DFT results

- Mg7Sb (#187): DFT-LDA (remark: doubtful) electronic DOS in a window of about ±0.4 eV centered on the Fermi energy 0.407 states/eV per atom
- Ba2CaTaO6 (C2/m), Na substituting for Ca, 1 in 4: r2SCAN+SOC electronic DOS in a window of about ±0.4 eV centered on the Fermi energy 0.934 states/eV per atom
- Co2HfSi2 (#139), Sb_Si defect, 1 in every 10 substituted: r2SCAN+SOC electronic DOS in a window of about ±0.4 eV centered on the Fermi energy 0.525 states/eV per atom
- Ti6AlSn (#187), periodic 1/1 multilayer: r²SCAN electronic DOS in a window of about ±0.4 eV centered on the Fermi energy 0.980 states/eV per atom
- TiNiAl5 (R3m), Cd substituting for Al (site 5 of 5), 1 in 20: GGA-PBEsol electronic DOS in a window of about ±0.4 eV centered on the Fermi energy 0.547 states/eV per atom
- VWRu6 (#187), W_Ru (q = 0) defect (site 2 of 2), supercell of 24 atoms: HSEsol electronic DOS in a window of about ±0.4 eV centered on the Fermi energy 0.757 states/eV per atom
- Rh3Sn (Fmmm): GGA-PBEsol electronic DOS in a window of about ±0.4 eV centered on the Fermi energy 1.085 states/eV per atom
- W3VS7Te (#156), Sb_W defect (site 1 of 3), 1 in every 12 substituted: rVV10 electronic DOS in a window of about ±0.4 eV centered on the Fermi energy 0.267 states/eV per atom, spin polarization near the Fermi level -14.17 %, total magnetization of the cell 3.186 Bohr magnetons, maximum spin magnetic moment on a single atom 0.678 Bohr magnetons
- Ba2Mg4Au2ZnCd (#99), periodic 1/1 multilayer: HSE electronic DOS in a window of about ±0.4 eV centered on the Fermi energy 0.569 states/eV per atom
- Fe7Pt2Pd5 (#123): GGA-PBEsol electronic DOS in a window of about ±0.4 eV centered on the Fermi energy 0.739 states/eV per atom, spin polarization near the Fermi level -52.09 %, maximum spin magnetic moment on a single atom 2.888 Bohr magnetons
- K3HfTa2O9 (#164), W_Ta defect, 1 in every 6 substituted: SCAN+rVV10 electronic DOS in a window of about ±0.4 eV centered on the Fermi energy 0.353 states/eV per atom
- Mo3ReS4Se4 (#44), v_Mo (q = 0) defect (next to 3 S and 3 Se), supercell of 24 atoms: rVV10 electronic DOS in a window of about ±0.4 eV centered on the Fermi energy 0.488 states/eV per atom
- CaCoGa4 (Cmcm): vdW-DF electronic DOS in a window of about ±0.4 eV centered on the Fermi energy 0.599 states/eV per atom
- ordered MoAs0.25P1.75 (#1): r²SCAN electronic DOS in a window of about ±0.4 eV centered on the Fermi energy 0.167 states/eV per atom, mixing enthalpy with respect to Cmc21 MoP2 and Cmc21 MoAs2 -0.130 meV/atom
- Mg2Hf2Pt3 (#160), Hf_Mg (q = 0) defect (13-fold site), supercell of 28 atoms: GGA-PBEsol electronic DOS in a window of about ±0.4 eV centered on the Fermi energy 0.540 states/eV per atom
- CaLaAuZn (#216), Ag_Au defect, 1 in every 8 substituted: GGA-PBEsol electronic DOS in a window of about ±0.4 eV centered on the Fermi energy 0.678 states/eV per atom
- silicon monotelluride (#164), I_Te defect (site 3 of 3), 1 in every 24 substituted: DFT-LDA electronic DOS in a window of about ±0.4 eV centered on the Fermi energy 0.202 states/eV per atom
- MgTi2C (R3m): r2SCAN+D3(BJ) electronic DOS in a window of about ±0.4 eV centered on the Fermi energy 0.682 states/eV per atom
- W2AgCuAl8 (#149), Zr_W defect (next to 9 Al and 3 Cu), 1 in every 6 substituted: GGA-PBEsol electronic DOS in a window of about ±0.4 eV centered on the Fermi energy 0.520 states/eV per atom
- In5AlN4P2 (#156): r²SCAN electronic DOS in a window of about ±0.4 eV centered on the Fermi energy 0.080 states/eV per atom
- La2Pt3AgSi4 (#115), Ge_Si defect (site 1 of 3), Ge doping level: 25%: vdW-DF3-opt2 electronic DOS in a window of about ±0.4 eV centered on the Fermi energy 0.456 states/eV per atom
- CdZr3 (I4/mmm): BLYP electronic DOS in a window of about ±0.4 eV centered on the Fermi energy 1.017 states/eV per atom
- cuprous telluride (#12), Cu_i (q = 0) defect, supercell of 24 atoms: r2SCAN+D3(BJ) electronic DOS in a window of about ±0.4 eV centered on the Fermi energy 0.220 states/eV per atom
- BaCu4As2 (#166), v_Ba (q = 0) defect, supercell of 28 atoms: DFT-LDA electronic DOS in a window of about ±0.4 eV centered on the Fermi energy 0.262 states/eV per atom
- In5AlN3As3 (#156): GGA-PBEsol electronic DOS in a window of about ±0.4 eV centered on the Fermi energy 0.112 states/eV per atom
- SnPbS4 (#97): SOGGA electronic DOS in a window of about ±0.4 eV centered on the Fermi energy 0.063 states/eV per atom
- HfZr5TiN7 (Cm), Cl substituting for N (site 2 of 7), 1 in 21: HSEsol electronic DOS in a window of about ±0.4 eV centered on the Fermi energy 0.298 states/eV per atom
- Pd3PtCu4 (#229): GGA-PBEsol electronic DOS in a window of about ±0.4 eV centered on the Fermi energy 1.133 states/eV per atom
- CaNiC (#131): BLYP electronic DOS in a window of about ±0.4 eV centered on the Fermi energy 0.476 states/eV per atom
- V2Se (P4/nmm): r²SCAN electronic DOS in a window of about ±0.4 eV centered on the Fermi energy 0.749 states/eV per atom
- ScPt2Pd (#123): GGA-PBEsol electronic DOS in a window of about ±0.4 eV centered on the Fermi energy 0.684 states/eV per atom, frequency of the highest optical mode at Γ in the computed cell 237.9 1/cm
- La9AlSn2 (P4/mmm), As substituting for Sn, 1 in 4: vdW-DF3-opt1 electronic DOS in a window of about ±0.4 eV centered on the Fermi energy 1.228 states/eV per atom